First-principles data

Compound	Symmetry	Theory	Result
Pt2Ni9Ge	P4/mmm	r2SCAN	volume of the conventional unit cell (12 atoms) 139.4 Å³
CuVO2	R-3m	r²SCAN+rVV10	volume of the unit cell (hexagonal axes) 128.8 Å³; number of formula units Z 3